DFT results

PBE run on GdPd₂Si (#62) finished: net magnetic moment = 7.10 μB per formula unit
r2SCAN run on La₂DyAg (#139) (remark: another spin order may be lower) finished: net magnetic moment = 4.92 μB per formula unit
r2SCAN+rVV10 run on cubic germanium telluride finished: net magnetic moment = 0.00 μB per formula unit
r2SCAN+U run on CrV₂O₅ (#9) finished: net magnetic moment = 6.0 μB per formula unit